DFT results

* tetragonal La2Pt4AsP3 [P-4m2]: DFT (r2SCAN) ρλ figure of merit along the worst transport axis 56.9 ×10⁻¹⁶ Ω m²
* orthorhombic Mg5Pd6Pt [Immm]: DFT (r2SCAN) ΔHf -0.7 eV/atom
* orthorhombic HfWCo [Imma]: a learned potential, at 300 K with vibrations, on a structure that the potential relaxed and DFT didn't V(300 K) from an ML potential including phonons 15.97 Å³/atom
* rhombohedral ScMg3Pd3 [R3m]: DFT (r2SCAN) elastic constant C11 130 GPa, elastic constant C12 72.9 GPa, elastic constant C13 59.7 GPa, elastic constant C33 121 GPa, elastic constant C44 22.7 GPa, elastic constant C14 6.9 GPa
* rhombohedral cadmium cyanamide(11-20) [R-3m], 5.3 Å film: sX-LDA CBM depth below vacuum 2.8 eV
* orthorhombic RhSbS3 [Pnma], Co(Rh): r2SCAN with HSE06 band edges ZPL (h⁺ capture at q = -1) 1.00 eV, lattice reorganization energy λ (h⁺ capture, initial q = -1) 0.26 eV, average phonon energy ⟨ħω⟩ for hole trapping at a defect of charge -1 26 meV, lower bound to the Huang-Rhys S factor for hole capture at a centre in charge state -1 9.9, classical barrier ΔEb for non-radiative hole capture in the -1 charge state 0.53 eV, peak emission energy Eem for hole capture at charge -1 (if radiative) 0.74 eV
* monoclinic SrGe3Te4 [Pm]: rVV10 (remark: doubtful) conduction-band effective mass 0.26 m_0
* TbCu3Fe4O12 [Im-3], at 600 K: r2SCAN+U heat capacity at constant volume (Cv) 3.85 MJ/(m³ K), cubic anharmonicity of the forces at classical thermal amplitudes as a percentage of the harmonic term 20
* orthorhombic InGaS3 [Cmc21], N(S), site 4a at 0 0.28 0.24: r2SCAN+rVV10 with HSE06 band edges no-phonon line energy for electron trapping by the defect in charge state 0 1.96 eV, relaxation energy for electron capture in charge state 0 0.41 eV, average phonon energy ⟨ħω⟩ for electron trapping at a defect of charge 0 31 meV, lower-bound Huang-Rhys factor for capture of an electron by the defect with charge 0 13.0, classical energy barrier to non-radiative electron capture by the defect in charge state 0 1.48 eV, peak photon energy emitted if electron capture by the 0 charge state is radiative 1.55 eV
* hexagonal NbRh2 [P63/mmc]: SevenNet-0 (machine-learned potential) wavenumber of the lowest-lying optical phonon at the Brillouin zone centre (negative if imaginary) 43.83 cm-1
* tetragonal CaPt4Au8 [I4/mmm]: DFT (r2SCAN) Vzz at the Ca nucleus 1.54 ×10²¹ V/m², calcium electric field gradient (EFG) asymmetry parameter 0.00, Ca quadrupolar coupling magnitude 1.52 MHz, highest pure quadrupole resonance frequency of calcium 0.325 MHz
* trigonal Co2IrSb6 [P-31m], 193Ir Mössbauer spectrum: DFT (r2SCAN) isomeric shift of iridium referred to Ir metal -0.41 mm/s